DFT results

Compound, Space group, Functional, Drude plasma frequency [eV], Root mean square (RMS) electron velocity on the Fermi surface [×10⁵ m/s], Electrical resistivity times electron MFP [×10⁻¹⁶ Ω m²], Lowest free-carrier plasma energy [eV], Maximum Drude plasma frequency [eV], Best-axis ρλ [×10⁻¹⁶ Ω m²]
Rh7Sn3, "C2/m, monoclinic", r²SCAN, 2.76, 2.83, 19.8, 2.39, 2.94, 17.4